Computed values

With DFT (r2SCAN), we obtain for KCH3 (space group P6_3mc) a total spin moment of 0.00 μB/formula unit. With r2SCAN+rVV10, we obtain for BiTl3Cl6 (space group P4_2/m) a total spin moment of 0.00 μB/formula unit. With DFT (PBE), we obtain for ZnCu2Ni (space group P4/mmm) a net moment of 0.00 μB/formula unit. Calculations on Be4Ni3B3 (space group P6_3mc) with DFT (PBE) yield a net moment per formula unit of 0.00 μB. With PBEsol+SOC, we obtain for SnPd2U2 (space group P4/mbm) (remark: other calculations of this phase find no net moment) a net moment per formula unit of 3.37 μB. With hybrid DFT (HSE06), we obtain for TlP (space group P63mc) a total magnetic moment of 0.00 μB/formula unit. Calculations on CsLaCdSe3 (space group Cmcm) with r2SCAN+rVV10 yield a net magnetic moment of 0.00 μB per formula unit. Calculations on Co3NbSi2 (space group P4/mmm) with WC (remark: another spin order may be lower) yield a total spin moment of 0.79 μB/formula unit.